{"formula": "YBiHfO5", "sg": "Pna21", "xc": "r²SCAN+rVV10", "volume of the unit cell [Å³]": 444.2, "number of atoms in the cell": 32}
{"formula": "Ru-Pt-Ag compound Ru₃Pt₂Ag", "sg": "#8", "xc": "PBEsol", "volume of the unit cell [Å³]": 172.7, "number of atoms in the cell": 12}
{"formula": "CrZnSn₂O₆ (chromium zinc tin oxide)", "sg": "#146", "xc": "r2SCAN", "volume of the unit cell (hexagonal axes) [Å³]": 347.1, "number of atoms in the cell": 30}
{"formula": "BaF₂ (barium fluoride)", "sg": "#189", "xc": "r2SCAN", "volume of the unit cell [Å³]": 159.8, "number of atoms in the cell": 9, "volume per atom [Å³]": 17.75}
{"formula": "Hf-Cu-Al compound HfCuAl₂", "sg": "#123", "xc": "optB88-vdW", "volume of the unit cell [Å³]": 64.92, "number of formula units Z": 1}
{"formula": "Ti₂NbCN₂", "sg": "#156", "xc": "PBE", "volume of the unit cell [Å³]": 61.17, "number of atoms in the cell": 6}
{"formula": "LuGeS", "sg": "#129", "xc": "r2SCAN", "volume of the unit cell [Å³]": 118.0, "number of atoms in the cell": 6}
{"formula": "In₄AlAs₂Sb₃", "sg": "#8", "xc": "r2SCAN", "volume of the unit cell [Å³]": 621.8, "number of atoms in the cell": 20}
{"formula": "Cs2HOCl", "sg": "P21/m", "xc": "HSE06", "volume of the unit cell (10 atoms) [Å³]": 294.6}
{"formula": "U-Ru-Al compound URuAl", "sg": "#189", "xc": "r2SCAN", "volume of the unit cell (9 atoms) [Å³]": 165.6}
{"formula": "Fe3Co2", "sg": "R-3m", "xc": "r2SCAN", "volume of the unit cell (hexagonal axes) [Å³]": 171.9, "number of formula units Z": 3}
{"formula": "NaAlO(CO₃)", "sg": "#174", "xc": "HSE06", "volume of the unit cell [Å³]": 72.59, "number of atoms in the cell": 7}
{"formula": "In₂Al₃GaTe₅Se", "sg": "#8", "xc": "HSE06+D3", "volume of the unit cell [Å³]": 772.3, "number of atoms in the cell": 24}
{"formula": "Sc₂TiZnC (scandium titanium zinc carbide)", "sg": "#123", "xc": "PBEsol", "volume of the unit cell [Å³]": 81.69, "number of atoms in the cell": 5, "volume per atom [Å³]": 16.34}
{"formula": "bcc Li", "xc": "PBEsol", "volume of the unit cell (2 atoms) [Å³]": 40.54}
{"formula": "Zr₆CN₂", "sg": "#162", "xc": "r2SCAN", "volume of the unit cell [Å³]": 150.0, "number of atoms in the cell": 9}